Computed values

When zirconium substituting for niobium (Zr_{Nb}) in triclinic CaNbO₄ (P1̄, #2) is calculated with derived from HSE06, and from the study of a defect (r2SCAN, against HSE06's band edges, with one trapped carrier's self-interaction removed), the ΔE between dopant acceptor level EA and nearest band edge is 1.48 eV.